{"compound": "Sc2Pd5Ge", "space_group": "Pbam", "method": "r2SCAN meta-GGA", "unit cell volume [Å³]": 253.9, "number of atoms in the cell": 16}
{"compound": "InS", "space_group": "P6_3mc", "method": "r2SCAN+rVV10", "unit cell volume [Å³]": 210.7, "number of atoms in the cell": 8}
{"compound": "ordered KMg0.5Hg0.5Cl3", "space_group": "Fm-3m", "method": "r2SCAN+rVV10", "unit-cell volume (40 atoms) [Å³]": 1054}
{"compound": "Cu6AuAl", "space_group": "P-6m2", "method": "r2SCAN+D4", "volume of the conventional unit cell [Å³]": 99.71, "number of atoms in the cell": 8}
{"compound": "Ni2TiO4", "space_group": "Fd-3m", "method": "r2SCAN+U", "unit cell volume [Å³]": 582.4, "number of atoms in the cell": 56}
{"compound": "ZrTaC2", "space_group": "R-3m", "method": "r2SCAN meta-GGA", "unit-cell volume (hexagonal axes) [Å³]": 143.8, "number of formula units Z": 3}
{"compound": "MoCrC2", "space_group": "P6_3/mmc", "method": "DFT (PBEsol)", "unit-cell volume [Å³]": 73.44, "number of atoms in the cell": 8}
{"compound": "Hf5Nb3", "space_group": "Pm", "method": "DFT-LDA", "unit cell volume (8 atoms) [Å³]": 155.6}
{"compound": "Ba4Si2SeS7", "space_group": "P1", "method": "r2SCAN meta-GGA", "conventional cell volume (14 atoms) [Å³]": 388.5}
{"compound": "Ge2O3", "space_group": "R-3", "method": "r2SCAN+rVV10", "unit-cell volume (hexagonal axes, Z = 6) [Å³]": 396.5}
{"compound": "Mn5PtNi4", "space_group": "P4/mmm", "method": "DFT (PBEsol)", "volume of the conventional unit cell (Z = 1) [Å³]": 123.4, "volume per atom [Å³]": 12.34}
{"compound": "CsHgPaCl6", "space_group": "P-31c", "method": "r2SCAN+rVV10", "cell volume V (18 atoms) [Å³]": 641.5}